Simulation summary

* PdSeO4 (C2/c), at 300 K: r²SCAN κ_L along a 6.8 W m-1 K-1, b-axis lattice thermal conductivity 2.0 W m-1 K-1, c-axis phonon thermal conductivity k_ph 6.5 W m-1 K-1
* In2Nd2BaO7 (P4_2/mnm), at 300 K: r²SCAN κ_L along a 3.0 W m-1 K-1, b-axis lattice thermal conductivity 3.0 W m-1 K-1, c-axis phonon thermal conductivity k_ph 2.7 W m-1 K-1
* Ca5Te4Se (Immm), at 300 K: r²SCAN+rVV10 κ_L along a 7.2 W m-1 K-1, b-axis lattice thermal conductivity 8.1 W m-1 K-1, c-axis phonon thermal conductivity k_ph 5.7 W m-1 K-1
* Sc2Te3 (P-31c), at 600 K: r²SCAN+rVV10 κ_L along a 1.8 W m-1 K-1, b-axis lattice thermal conductivity 1.8 W m-1 K-1, c-axis phonon thermal conductivity k_ph 1.4 W m-1 K-1
* Zr2ZnCaN4 (Cmcm), at 300 K: r²SCAN κ_L along a 3.8 W m-1 K-1, b-axis lattice thermal conductivity 2.3 W m-1 K-1, c-axis phonon thermal conductivity k_ph 2.5 W m-1 K-1
* In3AsP2 (Cc), at 600 K: r²SCAN+rVV10 κ_L along a 13 W m-1 K-1, b-axis lattice thermal conductivity 12 W m-1 K-1, c-axis phonon thermal conductivity k_ph 12 W m-1 K-1
* AlSc2YS6 (R3), at 300 K: r²SCAN lattice component of thermal conductivity (κ_l) 3.4 W m-1 K-1, isotope-pure lattice thermal conductivity (LTC) 3.4 W m-1 K-1, κ_ph with boundary scattering for 100 nm grains 2.2 W m-1 K-1, lattice thermal diffusivity (D_lat) 1.9 mm²/s, isochoric heat capacity per unit volume 1.76 MJ/(m³ K), heat-capacity-weighted anharmonic phonon linewidth as a percentage of frequency 2.3
* Fe4TeSe3 (Amm2), at 300 K: r²SCAN+rVV10 lattice component of thermal conductivity (κ_l) 4.9 W m-1 K-1, isotope-pure lattice thermal conductivity (LTC) 5.0 W m-1 K-1, κ_ph with boundary scattering for 100 nm grains 3.2 W m-1 K-1, lattice thermal diffusivity (D_lat) 2.8 mm²/s, isochoric heat capacity per unit volume 1.76 MJ/(m³ K), heat-capacity-weighted anharmonic phonon linewidth as a percentage of frequency 1.3
* MgS (R3m), at 300 K: r²SCAN lattice component of thermal conductivity (κ_l) 30 W m-1 K-1, isotope-pure lattice thermal conductivity (LTC) 31 W m-1 K-1, κ_ph with boundary scattering for 100 nm grains 16 W m-1 K-1, lattice thermal diffusivity (D_lat) 18 mm²/s, isochoric heat capacity per unit volume 1.60 MJ/(m³ K), heat-capacity-weighted anharmonic phonon linewidth as a percentage of frequency 0.65
* TiOF2 (C222_1), at 600 K: r²SCAN+rVV10 lattice component of thermal conductivity (κ_l) 2.9 W m-1 K-1, isotope-pure lattice thermal conductivity (LTC) 2.9 W m-1 K-1, κ_ph with boundary scattering for 100 nm grains 2.6 W m-1 K-1, lattice thermal diffusivity (D_lat) 0.90 mm²/s, isochoric heat capacity per unit volume 3.18 MJ/(m³ K), heat-capacity-weighted anharmonic phonon linewidth as a percentage of frequency 6.7
* Cu2CdSiSe3S (Cm), at 300 K: r²SCAN κ_L along a 3.5 W m-1 K-1, b-axis lattice thermal conductivity 3.3 W m-1 K-1, c-axis phonon thermal conductivity k_ph 3.1 W m-1 K-1
* ZrPbO4 (I4_1md), at 300 K: r²SCAN κ_L along a 9.6 W m-1 K-1, b-axis lattice thermal conductivity 9.6 W m-1 K-1, c-axis phonon thermal conductivity k_ph 11 W m-1 K-1
* Gd2NCl3 (Pbcn), at 300 K: r²SCAN lattice component of thermal conductivity (κ_l) 1.8 W m-1 K-1, isotope-pure lattice thermal conductivity (LTC) 1.8 W m-1 K-1, κ_ph with boundary scattering for 100 nm grains 1.6 W m-1 K-1, lattice thermal diffusivity (D_lat) 1.1 mm²/s, isochoric heat capacity per unit volume 1.66 MJ/(m³ K), heat-capacity-weighted anharmonic phonon linewidth as a percentage of frequency 3.8
* AlInO3 (P6_3/mmc), at 600 K: r²SCAN lattice component of thermal conductivity (κ_l) 13 W m-1 K-1, isotope-pure lattice thermal conductivity (LTC) 13 W m-1 K-1, κ_ph with boundary scattering for 100 nm grains 8.5 W m-1 K-1, lattice thermal diffusivity (D_lat) 3.6 mm²/s, isochoric heat capacity per unit volume 3.48 MJ/(m³ K), heat-capacity-weighted anharmonic phonon linewidth as a percentage of frequency 2.4
* MgBaSbF (P4/nmm), at 600 K: r²SCAN+rVV10 lattice component of thermal conductivity (κ_l) 2.1 W m-1 K-1, isotope-pure lattice thermal conductivity (LTC) 2.1 W m-1 K-1, κ_ph with boundary scattering for 100 nm grains 1.6 W m-1 K-1, lattice thermal diffusivity (D_lat) 1.3 mm²/s, isochoric heat capacity per unit volume 1.59 MJ/(m³ K), heat-capacity-weighted anharmonic phonon linewidth as a percentage of frequency 3.8
* GaMgYS4 (Imma), at 300 K: r²SCAN lattice component of thermal conductivity (κ_l) 5.9 W m-1 K-1, isotope-pure lattice thermal conductivity (LTC) 6.0 W m-1 K-1, κ_ph with boundary scattering for 100 nm grains 3.2 W m-1 K-1, lattice thermal diffusivity (D_lat) 3.4 mm²/s, isochoric heat capacity per unit volume 1.74 MJ/(m³ K), heat-capacity-weighted anharmonic phonon linewidth as a percentage of frequency 2.0
* InTmBa2Se5 (Cmc2_1), at 600 K: r²SCAN+rVV10 lattice component of thermal conductivity (κ_l) 0.92 W m-1 K-1, isotope-pure lattice thermal conductivity (LTC) 0.93 W m-1 K-1, κ_ph with boundary scattering for 100 nm grains 0.79 W m-1 K-1, lattice thermal diffusivity (D_lat) 0.66 mm²/s, isochoric heat capacity per unit volume 1.40 MJ/(m³ K), heat-capacity-weighted anharmonic phonon linewidth as a percentage of frequency 3.3
* AlBa3Sb3 (Cmce), at 600 K: r²SCAN+rVV10 κ_L along a 0.61 W m-1 K-1, b-axis lattice thermal conductivity 0.65 W m-1 K-1, c-axis phonon thermal conductivity k_ph 0.68 W m-1 K-1
* GaGd3O6 (Cmc2_1), at 600 K: r²SCAN lattice component of thermal conductivity (κ_l) 2.7 W m-1 K-1, isotope-pure lattice thermal conductivity (LTC) 2.7 W m-1 K-1, κ_ph with boundary scattering for 100 nm grains 2.1 W m-1 K-1, lattice thermal diffusivity (D_lat) 0.94 mm²/s, isochoric heat capacity per unit volume 2.82 MJ/(m³ K), heat-capacity-weighted anharmonic phonon linewidth as a percentage of frequency 4.4
* ZnBa2P2 (Ibam), at 600 K: r²SCAN+rVV10 κ_L along a 1.1 W m-1 K-1, b-axis lattice thermal conductivity 0.90 W m-1 K-1, c-axis phonon thermal conductivity k_ph 1.4 W m-1 K-1
* B6O (R-3m), at 300 K: r²SCAN lattice component of thermal conductivity (κ_l) 250 W m-1 K-1, isotope-pure lattice thermal conductivity (LTC) 280 W m-1 K-1, κ_ph with boundary scattering for 100 nm grains 51 W m-1 K-1, lattice thermal diffusivity (D_lat) 110 mm²/s, isochoric heat capacity per unit volume 2.31 MJ/(m³ K), heat-capacity-weighted anharmonic phonon linewidth as a percentage of frequency 0.12
* scheelite-type KIO4, at 300 K: r²SCAN κ_L along a 1.2 W m-1 K-1, b-axis lattice thermal conductivity 1.2 W m-1 K-1, c-axis phonon thermal conductivity k_ph 1.3 W m-1 K-1
* AuCuS4 (P2/c), at 600 K: r²SCAN lattice component of thermal conductivity (κ_l) 3.1 W m-1 K-1, isotope-pure lattice thermal conductivity (LTC) 3.1 W m-1 K-1, κ_ph with boundary scattering for 100 nm grains 2.0 W m-1 K-1, lattice thermal diffusivity (D_lat) 1.5 mm²/s, isochoric heat capacity per unit volume 2.11 MJ/(m³ K), heat-capacity-weighted anharmonic phonon linewidth as a percentage of frequency 5.1
* Mg2V3O8 (C2/m), at 300 K: r²SCAN+U κ_L along a 5.7 W m-1 K-1, b-axis lattice thermal conductivity 6.5 W m-1 K-1, c-axis phonon thermal conductivity k_ph 8.5 W m-1 K-1
* ZnCaGeO4 (Cmcm), at 600 K: r²SCAN κ_L along a 4.4 W m-1 K-1, b-axis lattice thermal conductivity 3.8 W m-1 K-1, c-axis phonon thermal conductivity k_ph 8.6 W m-1 K-1
* Bi2Ca4O9 (P-3c1), at 300 K: r²SCAN κ_L along a 6.1 W m-1 K-1, b-axis lattice thermal conductivity 6.1 W m-1 K-1, c-axis phonon thermal conductivity k_ph 5.2 W m-1 K-1
* V7S8 (P-1), at 300 K: r²SCAN lattice component of thermal conductivity (κ_l) 8.8 W m-1 K-1, isotope-pure lattice thermal conductivity (LTC) 8.8 W m-1 K-1, κ_ph with boundary scattering for 100 nm grains 5.3 W m-1 K-1, lattice thermal diffusivity (D_lat) 3.9 mm²/s, isochoric heat capacity per unit volume 2.26 MJ/(m³ K), heat-capacity-weighted anharmonic phonon linewidth as a percentage of frequency 0.83
* AlGaZnTe4 (I-4), at 300 K: r²SCAN+rVV10 κ_L along a 6.0 W m-1 K-1, b-axis lattice thermal conductivity 6.0 W m-1 K-1, c-axis phonon thermal conductivity k_ph 6.5 W m-1 K-1
* Cu2GdO4 (C2/c), at 300 K: r²SCAN κ_L along a 14 W m-1 K-1, b-axis lattice thermal conductivity 15 W m-1 K-1, c-axis phonon thermal conductivity k_ph 14 W m-1 K-1
* CoBO3 (R-3c), at 300 K: r²SCAN+U lattice component of thermal conductivity (κ_l) 71 W m-1 K-1, isotope-pure lattice thermal conductivity (LTC) 71 W m-1 K-1, κ_ph with boundary scattering for 100 nm grains 33 W m-1 K-1, lattice thermal diffusivity (D_lat) 24 mm²/s, isochoric heat capacity per unit volume 2.98 MJ/(m³ K), heat-capacity-weighted anharmonic phonon linewidth as a percentage of frequency 0.43
* Bi2OS2 (P4/nmm), at 300 K: r²SCAN+rVV10 lattice component of thermal conductivity (κ_l) 2.9 W m-1 K-1, isotope-pure lattice thermal conductivity (LTC) 2.9 W m-1 K-1, κ_ph with boundary scattering for 100 nm grains 2.4 W m-1 K-1, lattice thermal diffusivity (D_lat) 1.6 mm²/s, isochoric heat capacity per unit volume 1.76 MJ/(m³ K), heat-capacity-weighted anharmonic phonon linewidth as a percentage of frequency 5.0
* MnRbP (P4/nmm), at 300 K: r²SCAN+rVV10 κ_L along a 7.9 W m-1 K-1, b-axis lattice thermal conductivity 7.9 W m-1 K-1, c-axis phonon thermal conductivity k_ph 1.8 W m-1 K-1